Simulation summary

At the TM level, intermetallic BaAgZnIn [#160] shows a density of electronic states g(E) within roughly 0.2 eV on either side of the Fermi level of 0.767 states/eV per atom and an average electron speed at the Fermi level of 3.917 10⁵ m/s. At the r2SCAN meta-GGA level, intermetallic FeNi4 [#87] shows a computed band-gap energy of 0.00 eV. At the r2SCAN meta-GGA level, intermetallic Zr2CrFe3 [#194] shows an unscreened plasma energy of the conduction electrons of 1.92 eV, a minimum principal-axis bare plasma energy ħω_p,min of 1.44 eV, a lowest-energy plasmon of 17.46 eV, a plasmonic figure of merit −ε′/ε″ at 633 nm of 0.07, an αs (opaque sample) of 38 % and a luminous transmittance of a 10 nm thick film of 17 %. According to r2SCAN+rVV10 and r2SCAN, boron monoselenide [#164] has a frequency of the strongest IR mode of 547 1/cm, an intensity of the strongest IR band of 239 km/mol, a total IR intensity of 241 km/mol and a maximum polar-mode LO frequency ωLO of 606 1/cm. According to HSE06+D3(BJ), tin(IV) sulfide [#166] has a lowest q = 0 optical phonon frequency ν_opt (minus sign if imaginary) of 27.93 1/cm. At the r2SCAN meta-GGA level, the titanium germanide TiGe [#62] shows a mean imaginary dielectric constant ε₂ due to interband transitions at wavelengths of 800 to 2500 nm of 41. At the r2SCAN meta-GGA level, KBaNb2O5F [#123] shows a rigidity modulus of 88 GPa and an elastic modulus of 223 GPa. At the r2SCAN meta-GGA level, KCm2F8 [#12] shows an electric field gradient Vzz at K of -0.42 ×10²¹ V/m², a K-site field-gradient asymmetry parameter of 0.74, a size of the K NMR quadrupolar coupling CQ of 0.617 MHz and a highest ν_NQR(K) of 0.335 MHz. According to r2SCAN+SOC, mobile holes (h⁺) in antimony(III) phosphate [#11] has a maximum PF/τ at room temperature of 9.7 ×10¹⁰ W/(m K² s), a maximum PF/τ at 600 K of 32 ×10¹⁰ W/(m K² s) and a maximum PF/τ at 900 K of 55 ×10¹⁰ W/(m K² s). In experiments on Sb2Se3 (Pnma), the cohesive energy is 2.82 eV per atom (heats of formation), the density is 5.81 g/cm³ (orthorhombic, 298 K) and the formation enthalpy is -127.7 kJ/mol (298 K). According to r2SCAN+rVV10, orthorhombic antimony(III) selenide has an E_hull of 67 meV atom⁻¹, an energy of cohesion of 2.96 eV atom⁻¹, a density ρ of 5.35 g/cc and a ΔHf (incl. SOC) of -0.217 eV atom⁻¹. At the rVV10 level, W4S5Se3 [#156] (at 1 GPa) (remark: without LO-TO splitting) shows a top zone-centre optical mode of 413 1/cm. According to r2SCAN meta-GGA, the yttrium palladium gold boride YPd3AuB [#191] has an enthalpy of formation of -0.65 eV atom⁻¹.